hexagonal SrTmSi4N7 (space group No. 186) was studied in r2SCAN, where its valence-band separation Ev1 − Ev2 equals 0.33 eV.